Simulation summary

Task: estimate the r²SCAN result for half-Heusler ScPtSb [F-43m].
Answer: Poisson's ratio (Hill average) 0.290, longitudinal speed of sound in a polycrystal 4.669 km/s, transverse speed of sound in a polycrystal 2.537 km/s and elastic Debye temperature 303.7 K

Task: estimate the vdW-DF-cx result for MnV [Pm3̄m, #221].
Answer: Poisson's ratio (Hill average) 0.288, longitudinal speed of sound in a polycrystal 7.784 km/s, transverse speed of sound in a polycrystal 4.249 km/s and elastic Debye temperature 624.8 K